First-principles data

Calculations on a native La interstitial in monoclinic Y₇LaO₁₂ (space group C2/c) (in the growth that favours it most) with r2SCAN with HSE06 band edges yield a formation energy ΔE_f with the Fermi level at the center of the bandgap of 0.31 eV.